Calculations on BaSiF6 in Fm-3m with r2SCAN+D4 yield a mean electron effective mass of 0.63 electron masses.

With r2SCAN, we obtain for Ag2InBSe4 in I-4 a mean electron effective mass of 0.13 electron masses.